Within r2SCAN+U, ZnTiF6 in R-3 is found to have a magnetic moment of 0.00 μB/formula unit.

Within HSE03, Au2CdMnCl6 in R3, rhombohedral (remark: another spin order may be lower) is found to have a net magnetic moment of 5.0 μB/formula unit.

Within r2SCAN, Pd5AuBi2 in Pmma, orthorhombic is found to have a magnetic moment of 0.00 μB/formula unit.

Sm5Si3C in P6_3/mcm, hexagonal was studied in r2SCAN (remark: 4f moments left out), where its total magnetic moment equals 0.00 μB/formula unit.